Calculations on Mg₂NaIO₆ (No. 58) with r²SCAN yield an electron DOS mass mde of 0.54 m0, a conduction band effective density of states Nc at 300 K of 1e+19 per cm³, an energy separation between the two lowest conduction bands of 0.78 eV, a hole effective mass mh* of 2.8 m0, a valence-band density-of-states effective mass of 3.1 m0 and a VB effective density of states at 300 K of 1.3e+20 per cm³.

Calculations on Ti6IrGa5 (Immm) with r²SCAN yield an elastic constant C11 of 198 GPa, an elastic constant C12 of 113 GPa, an elastic constant C13 of 103 GPa, an elastic constant C22 of 206 GPa, an elastic constant C23 of 88.8 GPa and an elastic constant C33 of 207 GPa.